At the r2SCAN meta-GGA level, Mg5AgAl [C2/c] shows an interband contribution to ε_2 at 3 eV of 4.9 and an interband contribution to ε_2 at 5 eV of 0.98.

According to r2SCAN meta-GGA, Hf2Rh3In2 [R-3m] has a maximum ρλ over the transport axes of 27.2 ×10⁻¹⁶ Ω m².

According to BEEF-vdW, In5GaAs3Sb3 [P3m1] has a calculated energy gap of 0.0 eV.

According to mBJ, ordered BaZr0.5Ti0.5O3 [P4/mmm] has a median of the optical transition energies of 8.108 eV.

At the strained cells' levels (r2SCAN, without spin-orbit coupling) level, Ca3SnSe4 [P4/mmm] shows a deformation potential Ξ of the conduction band of 3.9 eV.

At the GGA-PBEsol level, YRuIr [Imma] ((001) biaxial strain, ε = -1.2%) (remark: doubtful: the average over energy may be far from the value at the Fermi level itself, and can even change the other way) shows a mean density of states in a window of roughly ±0.2 eV centred on E_F of 0.945 states/eV per atom.

According to r2SCAN + SOC, γ-GaSe [R3m] has a σ_aa/τ at zero doping and T = 900 K of 0.00087 ×10¹⁸ per Ω m s.

According to HSE06 hybrid DFT, Ba2TaPt4Si3 [P-4m2] has a heat of formation of -0.8 eV per atom.